Calculated properties

According to r2SCAN+rVV10, I41/amd Sn(101) on Pm-3m HoRh(110), fit 2 has a work of separation per unit area of 2.28 J/m^2, a minimum interfacial distance of 2.63 Å and a contact potential difference of 0.621 eV.
According to r2SCAN+rVV10, orthorhombic Nd$_{2}$S$_{3}$(100) with a cubic MgS(100) overlayer has a work of separation per unit area of 0.43 J/m^2, a minimum interfacial distance of 2.59 Å and an interface dipole of -0.23 eV.
At the r2SCAN+rVV10 level, tetragonal BaTiO$_{3}$(110) with a cubic Ag$_{2}$O(110) overlayer shows a work of separation per unit area of 1.04 J/m^2, a minimum interfacial distance of 2.18 Å and an interface dipole of 0.0379 eV.
According to r2SCAN+rVV10, rhombohedral B$_{6}$As(10$\bar{1}$1) with a cubic MgO(100) overlayer has a work of separation per unit area of 0.43 J/m^2, a minimum interfacial distance of 2.74 Å and an interface dipole of -0.22 eV.
According to r2SCAN+rVV10, cubic ZnS(100) with a cubic KNiF$_{3}$(100) overlayer has a work of separation per unit area of 0.979 J/m^2, a minimum interfacial distance of 2.02 Å and an interface dipole of 0.392 eV.
According to r2SCAN+rVV10, Pnma YCuS2(100) on F-43m InP(110) has a work of separation per unit area of 0.478 J/m^2, a minimum interfacial distance of 2.17 Å and an interface dipole of -0.211 eV.
At the r2SCAN+rVV10 level, tetragonal ZrO$_{2}$(001) with a cubic PtAl(100) overlayer (remark: this method failed a lab check: work of separation) shows a work of separation per unit area of 1.76 J/m^2.
At the r2SCAN+rVV10 level, tetragonal AgAuF$_{4}$(101) with a cubic Au(100) overlayer (remark: this method failed a lab check: work of separation) shows a work of separation per unit area of 1.17 J/m^2.
According to r2SCAN+rVV10, trigonal Ge$_{2}$Sb$_{2}$Te$_{5}$(0001) with a cubic Fe(110) overlayer (remark: this method failed a lab check: work of separation) has a work of separation per unit area of 1.52 J/m^2.
According to r2SCAN+rVV10, cubic CaF$_{2}$(111) with a hexagonal TlInS$_{2}$(0001) overlayer has a work of separation per unit area of 0.189 J/m^2, a minimum interfacial distance of 3.28 Å and an interface dipole of 0.185 eV.
At the r2SCAN+rVV10 level, rhombohedral Ba$_{3}$P$_{2}$O$_{8}$(0001) with a cubic CoSi$_{2}$(111) overlayer (remark: this method failed a lab check: work of separation) shows a work of separation per unit area of 0.34 J/m^2.
According to r2SCAN+rVV10, rhombohedral Sb$_{2}$Te$_{2}$Se(0001) with a hexagonal CdS(0001)A overlayer has a work of separation per unit area of 0.37 J/m^2, a minimum interfacial distance of 3.18 Å and an interface dipole of 0.60 eV.
According to r2SCAN+rVV10, orthorhombic BaGeO$_{3}$(001) with a tetragonal Ta$_{2}$Se(001) overlayer (remark: this method failed a lab check: work of separation) has a work of separation per unit area of 0.37 J/m^2.
According to r2SCAN+rVV10, the TaN-ended ε-Fe2N-type Ta$_{2}$N(10$\bar{1}$1)–Ta(110) interface has an interface separation energy of 3.71 J/m^2, a metal–substrate work of adhesion W$_{a}$ (not exceeding 2σ_metal) of 3.71 J/m^2, a wetting angle of 72.7 deg and an interface spacing of 1.75 Å.
According to r2SCAN+rVV10, Nb(110) on TiN(110) (rock salt structure) has an interface separation energy of 3.78 J/m^2, a metal–substrate work of adhesion W$_{a}$ (not exceeding 2σ_metal) of 3.78 J/m^2, a wetting angle of 58.3 deg and an interface spacing of 1.92 Å.
According to r2SCAN+rVV10, cubic SrTiO$_{3}$(100) with a rhombohedral LaAlO$_{3}$(01$\bar{1}$2) overlayer, fit 3 has a work of separation per unit interface area of 2.19 J/m^2, a minimum distance across the interface of 1.77 Å and an interface dipole of -1.52 eV.
According to r2SCAN+rVV10, monoclinic ZrO$_{2}$(110) with a cubic Ar(111) overlayer has a work of separation per unit area of 0.215 J/m^2, a minimum interfacial distance of 3.04 Å and an interface dipole of -0.499 eV.
According to r2SCAN+rVV10, orthorhombic Ca$_{3}$Ti$_{2}$O$_{7}$(100) with a cubic NaCl(100) overlayer has a work of separation per unit area of 0.988 J/m^2, a minimum interfacial distance of 2.34 Å and an interface dipole of 0.871 eV.
According to r2SCAN+rVV10, Ir(001) on CaTiO3(001) (orthorhombic perovskite structure) (remark: this method failed a lab check: a work of adhesion's change between two substrates) has an interface separation energy of 1.34 J/m^2, a metal–substrate work of adhesion W$_{a}$ (not exceeding 2σ_metal) of 1.34 J/m^2 and a wetting angle of 128 deg.
At the r2SCAN+rVV10 level, Pm-3m ScPt(110) on Pa-3 MgSe2(110) (remark: this method failed a lab check: work of separation) shows a work of separation per unit area of 2.20 J/m^2.
At the r2SCAN+rVV10 level, Fm-3m Mg2Si(110) on I-42d CuInSe2(101) shows a work of separation per unit area of 1.15 J/m^2, a minimum interfacial distance of 2.56 Å and an interface dipole of -0.947 eV.
At the r2SCAN+rVV10 level, cubic TaN(100) with a tetragonal Fe$_{2}$B(001) overlayer shows a work of separation per unit area of 3.63 J/m^2, a minimum interfacial distance of 1.61 Å and a contact potential difference of 2.16 eV.
According to r2SCAN+rVV10, hexagonal WN(10$\bar{1}$0) with a cubic ZrRu(100) overlayer has a work of separation per unit area of 4.23 J/m^2, a minimum interfacial distance of 2.11 Å and a contact potential difference of -0.76 eV.
At the r2SCAN+rVV10 level, tetragonal PbF$_{4}$(001) with a cubic CdSe(100) overlayer shows a work of separation per unit area of 1.68 J/m^2, a minimum interfacial distance of 2.25 Å and an interface dipole of -1.93 eV.